DFT results

Y2CoPdAl4 intermetallic (Amm2) / r2SCAN / bare conduction-electron plasma energy Ep 3.65 eV / minimum unscreened plasma energy over polarizations 2.85 eV / lowest bulk plasmon energy 15.03 eV / −Re(ε)/Im(ε) at a wavelength of 633 nm 0.09 / total solar absorptance of an opaque surface 44 % / luminous transmittance of a 10 nm thick film 26 %
Nb12WSn3 (Pmmm) / r2SCAN / bare conduction-electron plasma energy Ep 2.72 eV / minimum unscreened plasma energy over polarizations 2.55 eV / lowest bulk plasmon energy 19.97 eV / −Re(ε)/Im(ε) at a wavelength of 633 nm 0.18 / total solar absorptance of an opaque surface 36 % / luminous transmittance of a 10 nm thick film 18 %
niobium iridium silicide NbIrSi (P21/m) / r2SCAN / bare conduction-electron plasma energy Ep 1.95 eV / minimum unscreened plasma energy over polarizations 1.37 eV / lowest bulk plasmon energy 22.84 eV / total solar absorptance of an opaque surface 45 % / luminous transmittance of a 10 nm thick film 16 % / hyperbolic bandwidth 0.00 eV
Zr6AlSn intermetallic (P4/mmm) / r2SCAN / bare conduction-electron plasma energy Ep 3.08 eV / minimum unscreened plasma energy over polarizations 2.93 eV / lowest bulk plasmon energy 15.99 eV / −Re(ε)/Im(ε) at a wavelength of 633 nm 0.06 / total solar absorptance of an opaque surface 38 % / luminous transmittance of a 10 nm thick film 21 %